r2SCAN+rVV10 run on K2Np2TiS6 [C2/m] finished: calculated Eg = 0.00 eV
r2SCAN+U run on CaLa2Mn3O9 [#165] finished: C11 = 289 GPa, C12 = 142 GPa, C13 = 116 GPa, C33 = 305 GPa, C44 = 70.6 GPa, C14 = -19.1 GPa
HSE06 run on BaN2Si [#64] finished: largest eigenvalue of the κl tensor at 300 K (HSE06 + BTE) = 8.75 W m⁻¹ K⁻¹
HSE06 run on HoO12P4Rb [#14] (remark: 4f levels left out) finished: calculated lowest direct bandgap = 7.59 eV
r2SCAN+rVV10 run on Hf2NbSe6 [C2/m] finished: unsigned quadrupole coupling constant (QCC) of Nb = 47.1 MHz, frequency of the uppermost Nb NQR line = 7.60 MHz
r2SCAN+rVV10 run on Cl2I2Pt [#65] finished: hull distance = 0.0 meV atom⁻¹, cohesive energy of the solid = 2.78 eV atom⁻¹, theoretical density = 6.21 g/cm³, ΔEf with SOC = -0.449 eV atom⁻¹
GAM run on ScNaSSe [R3m] finished: atomic volume = 24.9 Å^3/atom
r2SCAN, with independent particles run on B2Fe5Ni3Y2 [#183] finished: optical constant k of the film at 193 nm = 1.82, film refractive index at 193 nm = 1.42
r2SCAN+U shifted to the HSE06 gap run on TiTa2O6 [C2/m] finished: direct-transition absorption onset at α = 10 × 10⁴ cm⁻¹ = 1.47 eV, photovoltaic efficiency limit of a 0.5 μm film from direct optical transitions = 22.2 %
r2SCAN run on Ga3Nb2 [#43] finished: atomic volume = 15.9 Å^3/atom
r2SCAN+rVV10 run on Br2F10Ge [#14] finished: average QTAIM charge of Ge = 2.79 e, average QTAIM charge of Br = 1.63 e, average QTAIM charge of F = -0.61 e
HSE06+BSE run on RbK2NbO4 [I-42m] finished: lowest direct exciton binding energy = 1.153 eV, lowest dipole-allowed exciton energy = 4.291 eV, RI at 589 nm (incl. excitons) = 1.724
the learned potential PET-MAD, at its own relaxed structure and not DFT's run on InGe [P21/m] finished: V0 (MLIP-relaxed structure) = 25.07 Å^3/atom, formation energy from a machine learning potential at its own optimized geometries = 0.020 eV atom⁻¹, machine-learned force field energy above the hull of competing phases at MLFF-optimised geometries = 20 meV atom⁻¹
r2SCAN run on Ba3Sr2Si2N6 [C2/c], at 300 K finished: grain-interior phonon thermal conductivity parallel to a at 100 nm grain size = 1.9 W m⁻¹ K⁻¹, κL along b in a single 100 nm grain = 1.5 W m⁻¹ K⁻¹, phonon thermal conductivity in the c direction inside one 100 nm grain = 1.5 W m⁻¹ K⁻¹
r2SCAN run on AuLa2Ru [#38] finished: perceptual lightness L* = 78, colour parameter a* = -1, b* coordinate in CIELAB colour space = 0.00, chroma (C*ab) = 1
PBEsol run on Ga2KLiS4 [#82] finished: total (electronic + ionic) dielectric constant = 9.8